Simulation summary

formula, functional, remark, result
P4/nmm SnO(001) on I41/a CaWO4(001), r2SCAN+rVV10 with HSE06 band edges, -, valence offset (film less substrate) 3.94 eV; conduction offset (film less substrate) -1.40 eV
P4/nmm BiOF(001) on F-43m CdSe(100), r2SCAN+rVV10 with HSE06 band edges, -, valence offset (film less substrate) -2.26 eV
hexagonal CdS(11-20) covered by hexagonal BN(0001), r2SCAN+rVV10 with HSE06 band edges, -, valence offset (film less substrate) -0.538 eV; conduction offset (film less substrate) 2.79 eV
"CuInSe2(101) covered by ZnSnP2(101), coincidence cell 2", r2SCAN+rVV10 with dielectric-dependent hybrid r2SCAN band edges, this method missed its lab check, valence offset (film less substrate) 0.27 eV; conduction offset (film less substrate) 1.27 eV